DFT results

compound & symmetry & method & remark & result \\
\hline
KPuSe4 & #125 & r2SCAN+rVV10 & - & total magnetic moment 0.00 μB per formula unit \\
Mg8Hg7RuSe8S7Cl & #8 & r2SCAN+rVV10 & - & magnetic moment 0.00 μB/formula unit \\
Mn3Si & #223 & PBEsol+SOC & other calculations of this phase find no net moment & net moment per formula unit 1.63 μB \\
Be2NiN2 & #164 & DFT (PBE) & - & magnetic moment 0.00 μB/formula unit \\
LiBeH3 & #5 & DFT (r2SCAN) & - & total spin moment per formula unit 0.00 μB \\
CaNi4O7 & #15 & DFT (r2SCAN) & - & total magnetic moment per formula unit 0.00 Bohr magnetons \\
ZrMo5Tc6 & P4/mmm & DFT (r2SCAN) & - & magnetic moment per formula unit 0.00 μB \\
CdNiC2O6 & R-3 & r2SCAN+rVV10 & another spin order may be lower & total magnetic moment per formula unit 2.0 Bohr magnetons \\